compound  space group  theory  result
Ba8Ti3Nb4O24  P3m1, No. 156  DFT-r2SCAN  cell volume 549.9 Å³; number of atoms in the cell 39; volume per atom 14.10 Å³
CuBS2  C222, No. 21  DFT-PBEsol  cell volume (Z = 10) 550.8 Å³
ZrVNb2  Imm2, No. 44  DFT-PBEsol  conventional cell volume 139.5 Å³; number of atoms in the cell 8; volume per atom 17.44 Å³
NaSr5GeSe5  Cm, No. 8  DFT-r2SCAN  volume of the unit cell 2935 Å³; number of formula units Z 8
Ag2SCl6  C2/m  DFT-PBEsol  unit cell volume 405.3 Å³; number of formula units Z 2; volume per atom 22.52 Å³
Ca3MgTe4  Pm-3m, No. 221  DFT-r2SCAN  unit cell volume 249.7 Å³; number of formula units Z 1
Ta2Mn3Ge  P63/mmc, No. 194  DFT-r2SCAN  conventional cell volume (12 atoms) 167.3 Å³; volume per atom 13.94 Å³
GeWO5  Pmma, No. 51  CHGNet 0.3.0 (machine-learned potential)  cell volume V (Z = 2) 159.4 Å³